First-principles data

| crystal | space group | system | theory | remark | effective DOS at room temperature [×10¹⁹ per cm³] | modeled Seebeck coefficient at a carrier concentration of 1 × 10¹⁸ cm⁻³ and 300 K [μV/K] | modeled maximum power factor at room temperature [μW/(cm K²)] | ε∞ | static relative permittivity | energy of the highest-frequency phonon mode [meV] |
|---|---|---|---|---|---|---|---|---|---|---|
| 1T-PtS2 | P-3m1 | holes | PBEsol on HSE06 bands + SOC | Along at least one direction, the mobility isn't converged | 16 | 570 | 19 | 13.8 | 14.9 | 44 |